According to r2SCAN, Al2Co10Y in Immm has a net magnetic moment per f.u. of 16.55 μ_B.

At the PBEsol level, NbVO4 in Cmm2 (remark: other calculations of this phase find no net moment) shows a total magnetic moment of 1.82 μB per formula unit.

According to r2SCAN, Ni5B3 in I4/mcm has a total spin moment of 0.00 μB/formula unit.

According to r2SCAN, monoclinic CrPbO4 has a magnetic moment per formula unit of 0.00 μB.

At the HISS level, MoV2S5Te in P3m1 (remark: another spin order may be lower) shows a net magnetic moment of 2.44 μB/formula unit.

According to HSE06, SrAlGeCl in P3m1 has a net moment of 0.00 μB/formula unit.

According to PW91, PdFeMn in P3m1 (remark: not the ground state) has a net moment of 6.43 μB/formula unit.

At the r2SCAN level, CuSrN in P-6m2 shows a total magnetic moment of 0.00 μB per formula unit.